DFT (r2SCAN) gives BiPbO2Cl in P4/mmm a unit cell volume (Z = 2) of 195.7 Å³ and a volume per atom of 19.57 Å³.

DFT (PBEsol) predicts that SnZn6O8 in Fm-3m has a unit cell volume (Z = 4) of 641.1 Å³.

PET-OMAD-S+D3(BJ) (machine-learned potential) predicts that C24H28N2O4 in C2/c has a unit cell volume of 2019 Å³ and a number of atoms in the cell of 232.

DFT (r2SCAN) predicts that PbFCl-type zirconium oxysulfide has a unit cell volume of 82.68 Å³ and a number of formula units Z of 2.